Computed values

When ScCuGa4 (space group I4/mmm) is calculated with GGA-PBEsol, the total spin moment per formula unit is 0.00 μB.
We ran SCAN on orthorhombic MnNbO4 (space group #65) (remark: not the ground state) and found that its net moment per formula unit is 4.00 μB.
When cubic Hg8Te7S (space group #216) is calculated with r2SCAN+rVV10, the total magnetic moment per formula unit is 0.00 μB.
We ran r2SCANh on hexagonal FeCr7N16 (space group #187) and found that its magnetic moment is 2.00 μB/formula unit.
When cubic HfCo2 (space group #227) is calculated with r²SCAN (remark: doubtful), the magnetic moment is 2.04 μB/formula unit.
When tetragonal CuZrTeO6 (space group #102) is calculated with PBE+U (remark: another spin order may be lower), the magnetic moment is 1.00 μB/formula unit.
We ran r²SCAN on cubic Ce3Pd4H12 (space group #229) (remark: the magnetic order is undecided) and found that its total magnetic moment is 0.00 μB per formula unit.
We ran r2SCAN+U on double perovskite La2FeCrO6 (space group #14) and found that its total spin moment is 2.0 μB/formula unit.
When HfI2Cl2 (space group P2/c) is calculated with r2SCAN+rVV10, the total spin moment per formula unit is 0.00 μB.
When orthorhombic LiY8Cu3P4O8 (space group #39) is calculated with r²SCAN, the net magnetic moment is 0.00 μB per formula unit.
We ran r²SCAN on rhombohedral Ba9Sr11O20 (space group #166) and found that its net magnetic moment is 0.00 μB per formula unit.
When cubic MnGa4 (space group #229) is calculated with LDA, the magnetic moment per formula unit is 0.00 μB.
When cubic HfNi4Ir (space group #216) is calculated with r²SCAN, the total magnetic moment is 1.6 μB per formula unit.
We ran r2SCAN+rVV10 on tetragonal BaTe3O8 (space group #84) and found that its net moment is 0.00 μB/formula unit.
We ran GGA-PBE on NaLaFeTaO6 (space group F-43m) (remark: another spin order may be lower) and found that its magnetic moment per formula unit is 4.77 μB.
We ran r²SCAN on K2NbSi6O15 (space group P-1) and found that its total spin moment per formula unit is 1.00 μB.